compound & symmetry & method & remark & result \\
\hline
GeSi$_2$O$_6$ & C2, #5 & r²SCAN & - & unit-cell volume 232.4 Å³; number of formula units Z 2 \\
CoFe$_4$ & C2/m, #12 & PBEsol & doubtful & volume of the conventional unit cell (Z = 2) 101.3 Å³; volume per atom 10.13 Å³ \\
K$_2$AlO$_2$F & P$\bar{3}$m1, #164 & PET-OMat-S (machine-learned potential) & - & conventional cell volume (Z = 1) 79.49 Å³ \\
Sn2SiGeTe8 & Pmmm & r²SCAN & - & unit cell volume 393.2 Å³; number of formula units Z 1; volume per atom 32.77 Å³ \\
NaLiSbNbO$_6$ & R3, #146 & PBE & - & unit cell volume (hexagonal axes) 344.7 Å³; number of formula units Z 3 \\
Sn$_2$SbTe$_2$ & R3m, #160 & r²SCAN & - & unit-cell volume (hexagonal axes, Z = 6) 987.6 Å³; volume per atom 32.92 Å³ \\
Hf2Ti3Pt & R-3m & r²SCAN & - & volume of the unit cell (hexagonal axes) 328.5 Å³; number of atoms in the cell 18 \\
rock-salt caesium hydride & - & PBE & - & volume of the unit cell (8 atoms) 266.3 Å³ \\
CaNi$_2$GeSi & P4/nmm, #129 & MACE-MPA-0 (machine-learned potential) & - & conventional cell volume (Z = 2) 159.4 Å³ \\
PdPtGe2 & Pmc21 & PBEsol & - & unit-cell volume (8 atoms) 128.1 Å³ \\
Ti$_2$Ru$_3$P$_2$ & R3m, #160 & HSE06 & - & volume of the conventional unit cell (hexagonal axes, 21 atoms) 291.9 Å³; volume per atom 13.90 Å³ \\
YGa$_5$N$_6$ & P2/m, #10 & PET-OMAD-S (machine-learned potential) & - & unit cell volume 123.3 Å³; number of formula units Z 1; volume per atom 10.28 Å³ \\
HfInBiSe & Cmm2, #35 & r²SCAN+rVV10 & - & unit cell volume 3973 Å³; number of atoms in the cell 160 \\
RbTaSI2Cl2 & C2 & LDA & - & conventional cell volume (14 atoms) 427.3 Å³; volume per atom 30.52 Å³ \\
Mn & Fm-3m & r²SCAN & - & unit-cell volume (4 atoms) 42.03 Å³ \\
ScZnAlSn & Pmmm & SevenNet-l3i5 (machine-learned potential) & - & unit cell volume 76.17 Å³; number of formula units Z 1; volume per atom 19.04 Å³ \\
CdZn4S5 & Imm2 & PBEsol & - & cell volume 403.9 Å³; number of formula units Z 2 \\
La2GaAl2Ge & Amm2 & LDA & - & unit-cell volume 272.9 Å³; number of atoms in the cell 12 \\
austenitic Ni$_2$MnGa & - & PBEsol & - & volume of the conventional unit cell (Z = 4) 186.6 Å³ \\
RuIrS$_4$ & P2$_1$/c, #14 & r²SCAN & - & unit cell volume (Z = 2) 182.2 Å³; volume per atom 15.18 Å³ \\
TiNbN$_2$ & P4/mmm, #123 & PET-OMAD-S (machine-learned potential) & - & unit cell volume (Z = 1) 39.88 Å³; volume per atom 9.971 Å³ \\
InAl$_3$P$_4$ & R3m, #160 & PBEsol & - & conventional cell volume (hexagonal axes) 519.0 Å³; number of formula units Z 3 \\
Ti$_2$TaAl$_5$ & P4/mmm, #123 & RPBE & - & conventional cell volume 132.0 Å³; number of atoms in the cell 8 \\
Ti2Mo3 & C2/m & EAM (force field) & - & unit cell volume (Z = 2) 163.9 Å³; volume per atom 16.39 Å³ \\
Cu$_7$Zn$_4$Ga & P$\bar{1}$, #2 & r²SCAN & - & unit cell volume 148.3 Å³; number of formula units Z 1; volume per atom 12.36 Å³ \\
Cs2As2TeSSe4 & P1 & PBEsol & - & unit cell volume 337.9 Å³; number of formula units Z 1 \\
Y$_2$Te$_5$ & Cmcm, #63 & r²SCAN+D4 & - & unit cell volume 831.6 Å³; number of formula units Z 4; volume per atom 29.70 Å³ \\
La2PTe & R-3m & r²SCAN & - & cell volume (hexagonal axes) 370.7 Å³; number of formula units Z 3; volume per atom 30.89 Å³ \\
GeSnO4 & Cmmm & PBE & - & volume of the conventional unit cell 137.8 Å³; number of atoms in the cell 12; volume per atom 11.49 Å³ \\
AuSiAs & F-43m & MACE-MPA-0 (machine-learned potential) & - & conventional cell volume 241.9 Å³; number of atoms in the cell 12 \\
CdHgSSe & P3m1 & Stillinger-Weber (force field) & - & unit cell volume 105.7 Å³; number of formula units Z 1 \\
Na$_6$Cu$_9$(PO$_4$)$_8$ & P$\bar{1}$, #2 & r²SCAN & - & unit-cell volume 627.0 Å³; number of atoms in the cell 55; volume per atom 11.40 Å³ \\